DFT results

Crystal & Symmetry & Theory & Magnetic moment per atom [μB/atom] \\
\hline
Sc2S3-type Lu$_2$Se$_3$ & - & r2SCAN+rVV10 & 0.00 \\
orthorhombic CsCaI$_3$ & Cmcm, #63 & r2SCAN+rVV10 & 0.00 \\